{"compound": "beta-MoB", "space_group": "No. 63", "system": "biaxial ε_∥ = -1.6%, (001) plane", "method": "HSE06 hybrid DFT", "lowest optical phonon at the zone centre (negative if imaginary) [cm⁻¹]": 226.8}
{"compound": "AsF3", "space_group": "Pnma", "method": "r2SCAN+rVV10", "density [g/cm³]": 3.58, "cohesive energy [eV/atom]": 3.72}
{"compound": "half-Heusler ZrPdSn", "method": "r2SCAN meta-GGA", "remark": "signs depend on the cell's orientation", "piezoelectric stress coefficient (e14) [C/m²]": 0.11}
{"compound": "HfZr2TiO", "space_group": "No. 123", "method": "r2SCAN meta-GGA", "unscreened plasma energy of free electrons [eV]": 4.51, "least unscreened plasma energy over polarisations [eV]": 4.18, "lowest plasmon [eV]": 8.56, "plasmonic quality −ε1/ε2 at 633 nm": 0.01, "sunlight absorbed by an opaque piece [%]": 40, "daylight through a 10 nm film [%]": 18}
{"compound": "Ti2GaAl5", "space_group": "No. 55", "method": "r2SCAN meta-GGA", "resistivity times mean free path along worst axis [×10⁻¹⁶ Ω m²]": 12.1}
{"compound": "Mg3MnCl8", "space_group": "No. 166", "method": "r2SCAN+U+rVV10 shifted to the HSE06 gap", "onset of direct absorption at 1 per μm [eV]": 6.35, "computed onset above band gap [eV]": 0.94, "onset of direct absorption at 10 per μm [eV]": 7.20, "direct absorption at 589 nm [per μm]": 0.00, "efficiency of an ideal solar cell 0.5 μm thick by direct absorption [%]": 0.0}
{"compound": "Sr3Cu2Sc2O5S2", "space_group": "No. 139", "system": "at the r2SCAN geometry", "method": "r2SCAN with independent particles and HSE06's gap, where absorption reaches 1 per μm", "computed optical gap [eV]": 3.15, "lab value": "band gap 3.14 eV (undoped)"}
{"compound": "CdMn3Br8", "space_group": "No. 166", "method": "r2SCAN+U+rVV10", "rms displacement at 298 K (Cd, c) [Å]": 0.179, "rms displacement at 298 K (Cd, perpendicular to c) [Å]": 0.124, "rms displacement at 298 K (Mn, c) [Å]": 0.165, "rms displacement at 298 K (Mn, perpendicular to c) [Å]": 0.124, "rms displacement at 298 K (Br, c) [Å]": 0.137, "rms displacement at 298 K (Br, perpendicular to c) [Å]": 0.130}
{"compound": "SrAgZnAl2", "space_group": "No. 44", "method": "r2SCAN meta-GGA", "states at the Fermi level per eV per atom of its element (Sr 4d)": 0.66, "states at the Fermi level per eV per atom of its element (Ag 4d)": 0.069, "states at the Fermi level per eV per atom of its element (Zn 3d)": 0.010, "states at the Fermi level per eV per atom of its element (Al 3p)": 0.51}
{"compound": "Mg4Mo3O12", "space_group": "Pnma", "method": "r2SCAN+U shifted to the HSE06 gap", "computed onset above band gap [eV]": 0.11, "onset of direct absorption at 10 per μm [eV]": 4.35, "direct absorption at 589 nm [per μm]": 4.2, "efficiency of an ideal solar cell 0.5 μm thick by direct absorption [%]": 15.4}
{"compound": "beta-Li3PO4", "system": "Pm_{Li} center, Wyck. 2a, frac. coords. 0 0.16 0, most defect-favoring growth limit", "method": "r2SCAN with HSE06 band edges", "remark": "further charges may be stable", "formation energy with Fermi level in mid gap [eV]": 2.62}
{"compound": "Na3PrCl6", "space_group": "R3", "method": "r2SCAN+rVV10", "electron effective mass [m_e]": 4.50}
{"compound": "ZrTiMn4", "space_group": "No. 160", "method": "r2SCAN meta-GGA", "volume [Å³/atom]": 15}
{"compound": "MnSi2", "space_group": "No. 181", "method": "r2SCAN meta-GGA", "lowest optical phonon at the zone centre (negative if imaginary) [cm⁻¹]": 86.21}
{"compound": "MgHg2Te3", "space_group": "Imm2", "method": "r2SCAN meta-GGA", "lowest optical phonon at the zone centre (negative if imaginary) [cm⁻¹]": 21.34}
{"compound": "Rh2GaB2", "space_group": "No. 139", "method": "PBEsol+DMFT", "largest lasting moment of a d shell in the paramagnet [μB]": 0.052, "largest instantaneous moment of a d shell [μB]": 1.229, "mass enhancement of the quasiparticles": 1.067}
{"compound": "Y2Si", "space_group": "No. 63", "method": "r2SCAN meta-GGA", "volume [Å³/atom]": 26}
{"compound": "BaZnAsF", "space_group": "No. 129", "method": "r2SCAN + SOC", "remark": "The undoped crystal's own electrons and holes change the coefficient by 10 μV/K or more up to 10¹⁸ per cm³ at 600 K and up to 10¹⁹ at 900 K, and the second set's often at heavier doping and lower temperature too. Those values, of which some even have their sign reversed, hang on the gap, and on giving electrons and holes the same relaxation time. r2SCAN usually makes a gap too narrow. HSE06 gives these bands a gap of 0.91 eV", "undoped carriers of each sign (300 K) [per cm³]": 1e+15, "undoped carriers of each sign (600 K) [per cm³]": 3.5e+17, "undoped carriers of each sign (900 K) [per cm³]": 3.2e+18}
{"compound": "Cu2IrO6", "space_group": "Pnnm", "method": "r2SCAN meta-GGA", "remark": "metallic, and in good metals electrons carry most of the heat", "bulk over shear modulus": 1.94, "longitudinal sound speed [km/s]": 5.17, "transverse sound speed [km/s]": 2.86, "mean sound speed [km/s]": 3.18, "Debye temperature [K]": 434, "minimum lattice thermal conductivity [W/(m K)]": 1.3}
{"compound": "Sc2ZnN", "space_group": "No. 194", "method": "DFT (PBEsol)", "volume [Å³/atom]": 15}
{"compound": "K2OsBr4Cl2", "space_group": "No. 12", "method": "r2SCAN+rVV10", "magnetic moment [μB/atom]": 0.0}
{"compound": "CuFe2(P2O7)2", "space_group": "No. 14", "method": "r2SCAN+U and HSE06", "electronic permittivity": 2.96, "ionic permittivity": 4.34, "refractive index": 1.72, "birefringence": 0.016, "reflectance below the gap": 0.070, "electronic polarisability [Å³ per formula unit]": 25.3}
{"compound": "Pd4PtAg4", "space_group": "No. 139", "system": "+2% [001] uniaxial strain", "method": "EAM (force field)", "lowest optical phonon at the zone centre (negative if imaginary) [cm⁻¹]": 87.27}
{"compound": "Cu2NpBr6", "space_group": "P21/c", "method": "r2SCAN+rVV10", "electron density of states mass [m_e]": 17, "effective density of conduction states at 300 K [per cm³]": 1.8e+21, "distance to the next conduction band of its spin [eV]": 0.00, "hole mass [m_e]": 12, "hole density of states mass [m_e]": 12, "effective density of valence states at 300 K [per cm³]": 1.1e+21}
{"compound": "ThRu3C", "space_group": "No. 221", "method": "r2SCAN meta-GGA", "field gradient Vzz (Th) [×10²¹ V/m²]": 0.00, "field gradient Vzz (Ru) [×10²¹ V/m²]": -3.15, "field gradient's asymmetry (Ru)": 0.00, "quadrupole coupling size (Ru) [MHz]": 35.0, "highest NQR line (Ru) [MHz]": 10.5, "field gradient Vzz (C) [×10²¹ V/m²]": 0.00}
{"compound": "La3Mg4Ge4", "space_group": "Immm", "method": "r2SCAN meta-GGA", "resistivity times mean free path along worst axis [×10⁻¹⁶ Ω m²]": 119, "spin polarisation of current [%]": 59}
{"compound": "Co5PtS8", "space_group": "No. 216", "system": "600 K", "method": "r2SCAN meta-GGA", "median free path (heat carriers) [nm]": 36, "median speed (heat carriers) [km/s]": 2.6, "median lifetime (heat carriers) [ps]": 11}
{"compound": "SrPdF4", "space_group": "No. 140", "method": "r2SCAN meta-GGA", "mean Bader basin volume (Sr) [Å³]": 16.3, "mean Bader basin volume (Pd) [Å³]": 17.4, "mean Bader basin volume (F) [Å³]": 14.0}
{"compound": "Fe2CoGe", "space_group": "No. 123", "method": "PBEsol+SOC", "computed band gap [eV]": 0.0}
{"compound": "a-SiO2/mostly crystalline HfO2 interface with a 50/50 Cs/Nb mixed-oxide layer", "method": "r2SCAN with HSE06's opening", "remark": "a learned potential made the glass", "computed slab gap [eV]": 4.120}
{"compound": "AlIBr2", "space_group": "No. 151", "method": "r2SCAN meta-GGA", "density [g/cm³]": 4.48, "energy above competing phases [meV/atom]": 170, "cohesive energy [eV/atom]": 2.80}
{"compound": "pseudowollastonite-type BaGeO3", "space_group": "C2/c", "system": "N on O's site, site 8f at 0.11 0.31 0.75", "method": "r2SCAN with HSE06 band edges", "remark": "further charges may be stable", "transition level above valence band (+2/0) [eV]": 0.51, "transition level below conduction band (+2/0) [eV]": 4.91, "transition level above valence band (0/-1) [eV]": 2.36, "transition level below conduction band (0/-1) [eV]": 3.06}